With PBEsol, from the Fermi surface, we obtain for BaPaP₂ (barium protactinium phosphide) (R-3m) a mean plasma frequency of 2.51 eV.
With r²SCAN+rVV10, from the Fermi surface, we obtain for tetragonal PdBi₂ a mean plasma frequency of 6.46 eV.
With r²SCAN, from the Fermi surface, we obtain for CaMnPtGe₂ (calcium manganese platinum germanide) (P4/nmm) a mean plasma frequency of 3.75 eV.
With r²SCAN+rVV10, from the Fermi surface, we obtain for SrHg2 (P6/mmm) a mean plasma frequency of 4.59 eV.
With r²SCAN+rVV10, from the Fermi surface, we obtain for NaBa₂O (sodium barium oxide) (Cmme) a mean plasma frequency of 2.38 eV.
Calculations on TaCo₂B₂ (tantalum cobalt boride) (P3₁) with r²SCAN, from the Fermi surface yield a mean plasma frequency of 1.58 eV.
With r²SCAN, from the Fermi surface, we obtain for the Ir-Fe-Al compound Ir₂FeAl (Fm-3m) a mean plasma frequency of 4.46 eV.
With r²SCAN, from the Fermi surface, we obtain for L21 Ru₂VGa a mean plasma frequency of 2.13 eV.
With r²SCAN, from the Fermi surface, we obtain for Li2SnSb (Fm-3m) a mean plasma frequency of 9.31 eV.
Calculations on MnNiGaGe₂ (manganese nickel gallium germanide) (P4/nmm) with r²SCAN, from the Fermi surface yield a mean plasma frequency of 4.07 eV.
Calculations on the Nb-Pd compound Nb₂Pd (Fmmm) with r²SCAN+rVV10, from the Fermi surface yield a mean plasma frequency of 6.00 eV.
Calculations on KAu₂Cd₃Sb (potassium gold cadmium antimonide) (P4/nmm) with r²SCAN+rVV10, from the Fermi surface yield a mean plasma frequency of 4.23 eV.
With r²SCAN+rVV10, from the Fermi surface, we obtain for ScZr (Pmma) a mean plasma frequency of 3.23 eV.
With r²SCAN, from the Fermi surface, we obtain for ScFeGe (scandium iron germanide) (P-62m) a mean plasma frequency of 0.59 eV.
Calculations on the Zr-V-Ga compound ZrVGa (Cmcm) with r²SCAN, from the Fermi surface yield a mean plasma frequency of 2.45 eV.
Calculations on the Ti-Co-Ga compound Ti₂CoGa₈ (P4/mmm) with r²SCAN, from the Fermi surface yield a mean plasma frequency of 4.53 eV.